Simulation summary

Task: estimate the DFT (LDA) result for intermetallic LaNiIn3 (I-4m2).
Answer: conventional cell volume (Z = 2) 224.5 Å³

Q: What does DFT-HSE06 give for MgScCu4 (F-43m)?
A: The unit cell volume is 356.0 Å³ and the number of atoms in the cell is 24.

Task: estimate the DFT-r2SCAN result for Hf3TiZn12 (P4/mmm).
Answer: unit cell volume 250.4 Å³, number of formula units Z 1 and volume per atom 15.65 Å³

Task: estimate the optB88-vdW result for Hf4C2AsTe (P-6m2).
Answer: volume of the conventional unit cell (8 atoms) 134.3 Å³ and volume per atom 16.78 Å³